Simulation summary

[strained cells' levels (r²SCAN, without spin-orbit coupling)] CdI2-type germanium(II) iodide: electron DP constant = 4.0 eV
[strained cells' levels (r²SCAN, without spin-orbit coupling)] zinc-blende CdSe [F-43m]: electron DP constant = 4.1 eV
[strained cells' levels (r²SCAN, without spin-orbit coupling)] chalcopyrite BeSnAs2, temperature: 600, bands: hse06, carriers: electrons, doping: 19: electron DP constant = 1.7 eV
[strained cells' levels (r²SCAN, without spin-orbit coupling)] sulvanite-type Cu3VTe4 [P-43m], temperature: 600, bands: hse06, carriers: electrons, doping: 19: electron DP constant = 1.3 eV